1. Zr2Ni2AlBi (space group I-42d): DFT (r2SCAN) square root of the c-axis mean-square displacement (MSD) of Bi at 298 K 0.067 angstrom, u_rms of Bi perpendicular to c at 298 K 0.064 angstrom
2. 6H-Ba3FeRu2O9: r2SCAN+U square root of the c-axis mean-square displacement (MSD) of O at 298 K 0.083 angstrom, u_rms of O perpendicular to c at 298 K 0.083 angstrom
3. EuCoOS (space group P63mc): DFT (r2SCAN) square root of the c-axis mean-square displacement (MSD) of Eu at 298 K 0.106 angstrom, u_rms of Eu perpendicular to c at 298 K 0.077 angstrom, square root of the c-axis mean-square displacement (MSD) of Co at 298 K 0.088 angstrom, u_rms of Co perpendicular to c at 298 K 0.091 angstrom, square root of the c-axis mean-square displacement (MSD) of O at 298 K 0.089 angstrom, u_rms of O perpendicular to c at 298 K 0.092 angstrom
4. CaMn2Bi2 (space group P21/m): DFT (r2SCAN) rms vibrational amplitude of Ca in the a direction at 298 K 0.119 angstrom, b-axis RMS displacement of Ca at 298 K 0.134 angstrom, square root of the c-axis mean-square displacement (MSD) of Ca at 298 K 0.129 angstrom, rms vibrational amplitude of Mn in the a direction at 298 K 0.128 angstrom, b-axis RMS displacement of Mn at 298 K 0.136 angstrom, square root of the c-axis mean-square displacement (MSD) of Mn at 298 K 0.130 angstrom